Simulation summary

MnNi2AuN (manganese nickel gold nitride) in P4/mmm
functional: DFT (r2SCAN)
net magnetic moment: 0.0 μB/atom

GaMoO4 (gallium molybdenum oxide) in I41md
functional: r2SCAN+U
net magnetic moment: 0.0 μB/atom

HfMnRhIr in F-43m
functional: DFT (r2SCAN)
net magnetic moment: 1.2 μB/atom

Sr7Cu16FeO24 (strontium copper iron oxide) in C2
functional: r2SCAN+U
net magnetic moment: 0.1 μB/atom